Computed values

With the RPA on formation and cohesion (on r2SCAN's orbitals), we obtain for BaMg2Sb2 [P-3m1] a ΔE$_{f}$^RPA of -0.97 eV per atom and a cohesive energy in the random-phase approximation of 2.97 eV per atom.